Within DFT (r2SCAN), KNaO [P4/nmm] is found to have a ΔHf of -1.26 eV atom⁻¹.
Experimentally, Tl3SbS4 (P1) has a density of 6.45 g/cm³ (X-ray density, X-ray diffraction). Within DFT (r2SCAN), Tl3SbS4 [I-43m] is found to have a ρ of 6.10 g/cm^3 and an atomisation energy per atom of 2.95 eV atom⁻¹.
Cs3RbF4 [Cmmm] was studied in DFT (LDA) (remark: doubtful), where its reciprocal of the direction-averaged inverse hole effective mass equals 2.048 mₑ.
Within a learned potential, quasi-harmonic to first order, on a structure that the potential relaxed and DFT didn't, NbCoB2 [Pnma] is found to have an αL (directional avg., 300 K, ML potential) of 6.0 ppm/°C, a mean αL (ML potential, 300–1000 K) of 7.4 ppm/°C, a MLIP-predicted mode-averaged Gruneisen parameter at T = 300 K of 1.60, an αV KT (300 K, ML potential) of 4.98 MPa/K, an αa(300 K) from a machine-learned interatomic potential of 5.8 ppm/°C and a linear thermal expansivity parallel to b at T = 300 K (machine-learned force field) of 5.9 ppm/°C.
KPbLaSe3 [Cmcm] was studied in DFT (r2SCAN), where its ρ equals 5.57 g/cm^3, its energy relative to the most stable decomposition products equals 51 meV atom⁻¹ and its atomisation energy per atom equals 4.11 eV atom⁻¹.
Bi4SSe3I4 [Pm] was studied in DFT (LDA) (remark: doubtful), where its reciprocal of the direction-averaged inverse hole effective mass equals 0.737 mₑ.
In experiments on SrZn5 (P6/mmm), a = 5.549, c = 4.283 Å (D2d). Within DFT (PBEsol), SrZn5 [P6/mmm] is found to have a ρ of 6.429 g/cm^3, a mean distance to the closest neighbouring atom of 2.700 angstrom, a cell length a of 5.443 angstrom, a length of lattice vector c of 4.172 angstrom and a ⟨dNN⟩ (Sr site, 18-fold coordination) of 3.334 angstrom.
KTi3Bi3Te [R-3m] was studied in DFT (r2SCAN), where its ΔHf equals -0.47 eV atom⁻¹.